Simulation summary

Formula, Space group, System, Method, Result
tetragonal Zn5PdMg2, I4/mmm, -, r2SCAN, K0 86 GPa
monoclinic Cd2Na3AsO6, C2/m, self-trapped hole polaron, r2SCAN, energy gain upon self-trapping 0.41 eV; level energy relative to the VBM (E − E_VBM) 1.05 eV; lattice deformation energy 0.64 eV